monoclinic ordered TiGe0.75Si0.25 (P21/m), Si 2p core level, reference: silicon, in space group 227 by r²SCAN -> binding energy EB (EF = 0) 98.80 eV, binding energy shift ΔEB 0.01 eV, initial-state contribution to the core-level shift 0.29 eV, BE shift due to core-hole screening -0.28 eV
Ti2GaC MAX phase (P63/mmc), Ti 2p core level, reference: titanium, in space group 194 by r²SCAN -> binding energy EB (EF = 0) 453.85 eV, binding energy shift ΔEB 0.05 eV, initial-state contribution to the core-level shift -0.19 eV, BE shift due to core-hole screening 0.24 eV
1T-VS2, V 2p core level, reference: vanadium, in space group 229 by r²SCAN -> binding energy EB (EF = 0) 512.45 eV, binding energy shift ΔEB 0.35 eV, initial-state contribution to the core-level shift 1.32 eV, BE shift due to core-hole screening -0.97 eV
rhombohedral Ag7NiF12 (R-3), Ni 2p3/2 core level by r²SCAN+U -> binding energy EB (EF = 0) 856.58 eV